First-principles data

DFT-r2SCAN predicts that AlPd2Y (P6_3/mmc) has a real part of the relative permittivity at 633 nm of -7.9 and an imaginary permittivity ε″ at 633 nm of 8.2.
DFT-r2SCAN predicts that Al5Ag3Ba (Cmcm) has a real part of the relative permittivity at 633 nm of -1.8 and an imaginary permittivity ε″ at 633 nm of 25.
DFT-r2SCAN predicts that AuNbTa2 (P4/mmm) has a real part of the relative permittivity at 633 nm of -4.7 and an imaginary permittivity ε″ at 633 nm of 23.
DFT-r2SCAN gives RhCoMnSb (F-43m) a real part of the relative permittivity at 633 nm of 17 and an imaginary permittivity ε″ at 633 nm of 12.
DFT-r2SCAN predicts that Zn2PdSrGe (Imm2) has a real part of the relative permittivity at 633 nm of -2.4 and an imaginary permittivity ε″ at 633 nm of 17.
DFT-r2SCAN gives In4Pd2YBa (Amm2) a real part of the relative permittivity at 633 nm of 2.0 and an imaginary permittivity ε″ at 633 nm of 23.
DFT-r2SCAN predicts that Ni2Mg3Si4 (C2/m) has a real part of the relative permittivity at 633 nm of 3.3 and an imaginary permittivity ε″ at 633 nm of 16.
DFT-r2SCAN predicts that SnAg2Pd9 (P4/mmm) has a real part of the relative permittivity at 633 nm of -11 and an imaginary permittivity ε″ at 633 nm of 17.
DFT-r2SCAN gives Sn2Ru2LaCa (P4mm) a real part of the relative permittivity at 633 nm of 1.9 and an imaginary permittivity ε″ at 633 nm of 17.
r2SCAN+U gives NiAgF4 (Cmmm) a real part of the relative permittivity at 633 nm of 2.1 and an imaginary permittivity ε″ at 633 nm of 1.7.
r2SCAN+rVV10 gives Bi2Ag6Ba (P4/mmm) a real part of the relative permittivity at 633 nm of -1.9 and an imaginary permittivity ε″ at 633 nm of 9.8.
DFT-r2SCAN predicts that Y2MgCBi (P4/mmm) has a real part of the relative permittivity at 633 nm of 7.6 and an imaginary permittivity ε″ at 633 nm of 11.
DFT-r2SCAN gives SrAgAu2Ga2 (P-3m1) a real part of the relative permittivity at 633 nm of -4.4 and an imaginary permittivity ε″ at 633 nm of 15.
DFT-r2SCAN predicts that Cu2GeSiAs4 (I-4) has a real part of the relative permittivity at 633 nm of 3.1 and an imaginary permittivity ε″ at 633 nm of 5.0.
r2SCAN+rVV10 predicts that Y8Sb3AsTe4 (R-3m) has a real part of the relative permittivity at 633 nm of 6.3 and an imaginary permittivity ε″ at 633 nm of 4.1.
DFT-r2SCAN predicts that Sr2CaMg3Sn4 (P-4m2) has a real part of the relative permittivity at 633 nm of 12 and an imaginary permittivity ε″ at 633 nm of 20.
DFT-r2SCAN gives In2Au6Si (R-3m) a real part of the relative permittivity at 633 nm of -20 and an imaginary permittivity ε″ at 633 nm of 21.
DFT-r2SCAN gives ZnPt6Pd5 (Immm) a real part of the relative permittivity at 633 nm of -20 and an imaginary permittivity ε″ at 633 nm of 21.
r2SCAN+rVV10 predicts that PtSr2Ba (Cmcm) has a real part of the relative permittivity at 633 nm of -5.3 and an imaginary permittivity ε″ at 633 nm of 10.
DFT-r2SCAN predicts that AuMn (P4/mmm) has a real part of the relative permittivity at 633 nm of -1.2 and an imaginary permittivity ε″ at 633 nm of 12.
DFT-r2SCAN gives Cu3Ti2 (P4/nmm) a real part of the relative permittivity at 633 nm of 4.2 and an imaginary permittivity ε″ at 633 nm of 24.
DFT-r2SCAN gives Sc6AgGa5 (Cmmm) a real part of the relative permittivity at 633 nm of 0.16 and an imaginary permittivity ε″ at 633 nm of 25.
DFT-r2SCAN gives Au3Ag2Mg (Cmmm) a real part of the relative permittivity at 633 nm of -16 and an imaginary permittivity ε″ at 633 nm of 7.3.
DFT-r2SCAN predicts that Ga2MgLa8 (Immm) has a real part of the relative permittivity at 633 nm of -12 and an imaginary permittivity ε″ at 633 nm of 25.